DFT results

Ni₁₂Zr₂P₇ in P6̄, no. 174
functional: DFT (r2SCAN)
cell volume V (21 atoms): 246.8 Å³
volume per atom: 11.75 Å³

Cu₂Li₂O₃ in C2, no. 5
functional: r2SCAN+U
cell volume V: 1077 Å³
number of atoms in the cell: 112